La2AgZn3Ge4 in P-4m2 by r²SCAN → nearest-neighbour Zn–Ge distance 2.43 Å, nearest-neighbour Ag–Ge distance 2.64 Å, nearest-neighbour La–Ge distance 3.33 Å
LaCo2AlO5 in P21 by HSE → largest site-resolved magnetic moment 2.51 μB, magnetization 0.00 T, energy by which FM order is favored over the best competing order -31 meV per magnetic atom
HgSbF6 in P42/mcm by HSE → theoretical smallest direct band-gap energy Eg,dir 1.45 eV
Hf1 O8 Si1 Ti2 in Imm2, #44 by GGA-PBEsol → lowest optical phonon frequency at Γ (imaginary shown as negative) -158.5 cm⁻¹
YSeI in Pmmn, -1% biaxial strain in the (001) plane by rVV10 (remark: without LO-TO splitting) → maximum zone-center phonon frequency (no LO-TO splitting) 205 cm⁻¹
Ca1 Mg3 Sc2 in P4/mmm, #123 by r²SCAN → Drude plasma energy ħΩ_p 3.31 eV, rms electron group velocity at EF 3.92 ×10⁵ m/s, bulk resistivity × electron mean free path 18.6 ×10⁻¹⁶ Ω m², lowest free-carrier plasma energy 3.12 eV, largest principal value of ωp 3.39 eV, resistivity–mean free path product along the best axis 17.6 ×10⁻¹⁶ Ω m²
Ac2 Mg1 O6 V1 in R3̄, #148 by r2SCAN+U → nearest-neighbour V–O distance 1.94 Å, nearest-neighbour Mg–O distance 2.05 Å, nearest-neighbour Ac–O distance 2.59 Å
Nd1 Rb3 Se6 Tb2 in C2/m, #12 by r2SCAN+rVV10 → energy spacing of the two uppermost valence bands 0.00 eV
Pd15 Sc4 Sn1 in P4/mmm, #123 by r²SCAN → average volume per atom 15.8 Å³ per atom
C₂₀H₂₆CuN₄O₈ in P1̄, #2 by r2SCAN+rVV10 → average volume per atom 8.9 Å³ per atom
Hf1 Mn1 Se5 Sr2 in Cmc2₁, #36, at 600 K by r2SCAN+rVV10 → force from third-order IFCs as % of that from second-order IFCs at classical thermal displacements 28, percentage contribution of four-phonon processes to the scattering of heat-carrying phonons 21, percentage of lattice thermal conductivity from wave-like tunnelling 36
Nb2 O13 Se4 in Pc, #7, oxygen vacancy defect (Vac_{O}), site 2a at 0.59 0.1 0.33, in the growth that favours it most by r2SCAN with HSE06 band edges (remark: further charges may be stable) → ΔHf (EF = E_VBM + Eg/2) 0.79 eV